r2SCAN run on Be2CdZnSe2S2 (space group C2) finished: calculated lowest direct bandgap = 2.879 eV
PBE0@PBE run on Sr2HfSnO6 (space group No. 87) finished: calculated lowest direct bandgap = 6.685 eV
r2SCAN+D3(BJ) run on ZrTiSnS6 (space group R3), +2% biaxial strain in the (0001) plane, other dimensions held finished: calculated lowest direct bandgap = 0.989 eV
HSE06 run on NbPtGa (space group No. 216) finished: calculated lowest direct bandgap = 1.093 eV, hole effective mass (harmonic mean over directions) = 0.244 mₑ